monoclinic NbV2Al2 (space group #12) was studied in r2SCAN, where its energy above hull (E_hull) equals 129 meV/atom, its E_coh per atom equals 4.83 eV per atom, its density of states at the Fermi energy equals 0.44 per eV per atom, its bare linear specific-heat coefficient γb equals 5.25 mJ/(mol K²) and its theoretical density equals 5.42 g/cc. Within r2SCAN, Ti3NbFe (space group C2/m) is found to have an energy above hull (E_hull) of 92 meV/atom, an E_coh per atom of 5.03 eV per atom, a density of states at the Fermi energy of 0.76 per eV per atom, a bare linear specific-heat coefficient γb of 8.95 mJ/(mol K²) and a theoretical density of 6.05 g/cc. Within r2SCAN, tetragonal TiNi5Ge (space group #123) is found to have an energy above hull (E_hull) of 64 meV/atom, an E_coh per atom of 4.87 eV per atom, a density of states at the Fermi energy of 0.20 per eV per atom, a bare linear specific-heat coefficient γb of 3.29 mJ/(mol K²) and a theoretical density of 8.09 g/cc. tetragonal TiTa4Nb5 (space group #123) was studied in r2SCAN, where its energy above hull (E_hull) equals 28 meV/atom, its E_coh per atom equals 6.84 eV per atom, its density of states at the Fermi energy equals 1.33 per eV per atom, its bare linear specific-heat coefficient γb equals 31.3 mJ/(mol K²), its theoretical density equals 11.42 g/cc and its formation energy per atom including spin-orbit coupling equals 0.020 eV per atom. melt-quenched amorphous Al0.59Sc0.34Hf0.07O1.535 was studied in r²SCAN+rVV10 (remark: a learned potential made the glass), where its vibrational contribution to the entropy at room temperature equals 1.83 k_B per atom and its zero-point energy equals 81.9 meV/atom. Within r²SCAN, harmonic, cubic ZnS2 (zinc disulfide) (space group #205) is found to have an upper bound over lower bound of the lowest forbidden phonon frequency range (DFT-r2SCAN, 1 if there is none) of 1.82, a r2SCAN ZPE of 39.8 meV/atom and a r²SCAN-calculated S_vib at 298 K of 88.2 J/(mol K). Within r²SCAN+rVV10, melt-quenched amorphous Y0.38Al0.34Hf0.28OxNy (N/(N+O) = 0.44) (remark: a learned potential made the glass) is found to have a vibrational contribution to the entropy at room temperature of 2.26 k_B per atom and a zero-point energy of 72.0 meV/atom. Within r2SCAN, tetragonal TmNi10Si2 (space group #129) is found to have an energy above hull (E_hull) of 6 meV/atom, a density of states at the Fermi energy of 0.75 per eV per atom, a bare linear specific-heat coefficient γb of 23.0 mJ/(mol K²), a theoretical density of 8.98 g/cc and a total mag. moment w/o 4f contribution of 0.65 μB per formula unit. Within r2SCAN, monoclinic Zr2NiAs (space group #11) is found to have an energy above hull (E_hull) of 0.0 meV/atom, an E_coh per atom of 5.66 eV per atom, a density of states at the Fermi energy of 0.62 per eV per atom, a bare linear specific-heat coefficient γb of 5.84 mJ/(mol K²) and a theoretical density of 7.44 g/cc. Within PBEsol+DMFT, rhombohedral Sc2V3Cu (space group #166) is found to have an electronic heat capacity coefficient of 22.770 mJ/(mol K²). Within PBEsol+DMFT, MgTiPt6 (space group P4/mmm) is found to have an electronic heat capacity coefficient of 13.008 mJ/(mol K²). Ag3AuS2 (space group I4132) was studied in r2SCAN, where its molar heat capacity at constant volume at 50 K equals 79.2 J/(mol K), its molar heat capacity at constant volume at 100 K equals 114.0 J/(mol K), its molar heat capacity at constant volume at 200 K equals 136.8 J/(mol K), its molar heat capacity at constant volume at 298 K equals 143.4 J/(mol K), its molar heat capacity at constant volume at 600 K equals 148.2 J/(mol K) and its molar heat capacity at constant volume at 1000 K equals 148.8 J/(mol K). Within PBEsol+DMFT, tetragonal MoPd3 (space group #139) is found to have an electronic heat capacity coefficient of 9.312 mJ/(mol K²). rhombohedral CsBi(SeO4)2 (space group #148) was studied in r2SCAN, where its vibrational contribution to the entropy at 50 K equals 76 J/(mol K), its vibrational contribution to the entropy at 100 K equals 152 J/(mol K), its vibrational contribution to the entropy at 200 K equals 268 J/(mol K), its vibrational contribution to the entropy at 298 K equals 353 J/(mol K), its vibrational contribution to the entropy at 600 K equals 530 J/(mol K) and its vibrational contribution to the entropy at 1000 K equals 674 J/(mol K). monoclinic KTeOF3 (space group #4) was studied in r2SCAN, where its vibrational contribution to the entropy at 50 K equals 32.4 J/(mol K), its vibrational contribution to the entropy at 100 K equals 75.6 J/(mol K), its vibrational contribution to the entropy at 200 K equals 142.8 J/(mol K), its vibrational contribution to the entropy at 298 K equals 191.4 J/(mol K), its vibrational contribution to the entropy at 600 K equals 286.8 J/(mol K) and its vibrational contribution to the entropy at 1000 K equals 361.2 J/(mol K). rhombohedral Y3In3ZrTe8 (space group #166) was studied in r²SCAN+rVV10, where its molar heat capacity at constant volume at 50 K equals 207 J/(mol K), its molar heat capacity at constant volume at 100 K equals 312 J/(mol K), its molar heat capacity at constant volume at 200 K equals 357 J/(mol K), its molar heat capacity at constant volume at 298 K equals 366 J/(mol K), its molar heat capacity at constant volume at 600 K equals 372 J/(mol K) and its molar heat capacity at constant volume at 1000 K equals 374 J/(mol K). Within r2SCAN, orthorhombic Sc3Sn7 (space group #65) is found to have an energy above hull (E_hull) of 77 meV/atom, an E_coh per atom of 3.84 eV per atom, a density of states at the Fermi energy of 0.37 per eV per atom, a bare linear specific-heat coefficient γb of 8.8 mJ/(mol K²), a theoretical density of 6.70 g/cc and a formation energy per atom including spin-orbit coupling of -0.348 eV per atom. Within r2SCAN, orthorhombic Zr9V4S (space group #63) is found to have an energy above hull (E_hull) of 44 meV/atom, an E_coh per atom of 5.43 eV per atom, a density of states at the Fermi energy of 1.02 per eV per atom, a bare linear specific-heat coefficient γb of 33.7 mJ/(mol K²) and a theoretical density of 6.30 g/cc. Within r2SCAN, tetragonal VCoRh2 (space group #123) is found to have an energy above hull (E_hull) of 27 meV/atom, an E_coh per atom of 5.37 eV per atom, a density of states at the Fermi energy of 0.61 per eV per atom, a bare linear specific-heat coefficient γb of 5.72 mJ/(mol K²) and a theoretical density of 10.13 g/cc. Within r2SCAN, orthorhombic Mg3Pd3Ga8 (space group #71) is found to have an energy above hull (E_hull) of 60 meV/atom, an E_coh per atom of 3.22 eV per atom, a density of states at the Fermi energy of 0.29 per eV per atom, a bare linear specific-heat coefficient γb of 9.5 mJ/(mol K²) and a theoretical density of 6.44 g/cc. Within r2SCAN, tetragonal MgVPd2 (space group #123) is found to have an energy above hull (E_hull) of 48 meV/atom, an E_coh per atom of 4.09 eV per atom, a density of states at the Fermi energy of 0.50 per eV per atom, a bare linear specific-heat coefficient γb of 4.68 mJ/(mol K²) and a theoretical density of 7.89 g/cc. triclinic Ag6AuSb (space group #2) was studied in r2SCAN, where its energy above hull (E_hull) equals 95 meV/atom, its E_coh per atom equals 2.84 eV per atom, its density of states at the Fermi energy equals 0.22 per eV per atom, its bare linear specific-heat coefficient γb equals 4.16 mJ/(mol K²), its theoretical density equals 10.62 g/cc and its formation energy per atom including spin-orbit coupling equals 0.067 eV per atom. triclinic NaAg2IrBr8 (space group #2) was studied in r²SCAN+rVV10, where its energy above hull (E_hull) equals 13 meV/atom, its E_coh per atom equals 2.81 eV per atom, its density of states at the Fermi energy equals 0.23 per eV per atom, its bare linear specific-heat coefficient γb equals 6.6 mJ/(mol K²), its theoretical density equals 5.55 g/cc and its formation energy per atom including spin-orbit coupling equals -0.571 eV per atom. monoclinic CsBiO2 (space group #15) was studied in r2SCAN, where its vibrational contribution to the entropy at 50 K equals 30.8 J/(mol K), its vibrational contribution to the entropy at 100 K equals 64.4 J/(mol K), its vibrational contribution to the entropy at 200 K equals 111.6 J/(mol K), its vibrational contribution to the entropy at 298 K equals 144.8 J/(mol K), its vibrational contribution to the entropy at 600 K equals 210.0 J/(mol K) and its vibrational contribution to the entropy at 1000 K equals 259.6 J/(mol K). the NiBi2 IMC was studied in r2SCAN, where its (V_compound − V_elements)/V_elements equals -14.1 %, its formation enthalpy equals 6.12 kJ/mol, its decomposition energy (compound minus competing phases) equals 6.0 kJ/mol, its elastic modulus (E) equals 49.9 GPa, its K equals 43 GPa and its shear modulus G equals 19 GPa. tetragonal W2Mo5 (space group #139) was studied in PBEsol+DMFT, where its electronic heat capacity coefficient equals 10.269 mJ/(mol K²). Within r2SCAN, orthorhombic La4NiRh2 (space group #43) is found to have an energy above hull (E_hull) of 53 meV/atom, an E_coh per atom of 4.99 eV per atom, a density of states at the Fermi energy of 0.64 per eV per atom, a bare linear specific-heat coefficient γb of 10.57 mJ/(mol K²) and a theoretical density of 6.89 g/cc. Within r2SCAN, YPdPtAl (space group P-6m2) is found to have an energy above hull (E_hull) of 19 meV/atom, an E_coh per atom of 5.50 eV per atom, a density of states at the Fermi energy of 0.51 per eV per atom, a bare linear specific-heat coefficient γb of 4.76 mJ/(mol K²), a theoretical density of 9.27 g/cc and a formation energy per atom including spin-orbit coupling of -1.114 eV per atom. tetragonal Mg3PdAu2 (space group #123) was studied in r2SCAN, where its energy above hull (E_hull) equals 2 meV/atom, its E_coh per atom equals 3.33 eV per atom, its density of states at the Fermi energy equals 0.30 per eV per atom, its bare linear specific-heat coefficient γb equals 4.20 mJ/(mol K²), its theoretical density equals 9.39 g/cc and its formation energy per atom including spin-orbit coupling equals -0.652 eV per atom. orthorhombic Mo3Al5 (space group #65) was studied in PBEsol, where its lowest q = 0 optical phonon frequency ν_opt (minus sign if imaginary) equals 111.9 cm-1, its average linear thermal expansion coefficient at room temperature equals 9.240 10⁻⁶/K, its Grüneisen γ(300 K) equals 1.828, its Cp (300 K) equals 183.12 J/(mol K) and its third-law entropy at 298.15 K equals 202.48 J/(mol K). hexagonal YCoAl (space group #189) was studied in r2SCAN, where its energy above hull (E_hull) equals 53 meV/atom, its E_coh per atom equals 4.48 eV per atom, its density of states at the Fermi energy equals 0.62 per eV per atom, its bare linear specific-heat coefficient γb equals 4.41 mJ/(mol K²) and its theoretical density equals 5.34 g/cc. Within PBEsol+DMFT, orthorhombic CoNiCu3 (space group #44) (+1.8% shear strain between [001] and [010]) is found to have an electronic heat capacity coefficient of 66.00 mJ/(mol K²).